According to r²SCAN+rVV10, Cr3C(010) grown on cubic GaN(110) has a minimum interfacial distance of 1.74 Å and a dipole-induced potential shift at the interface of 0.28 eV.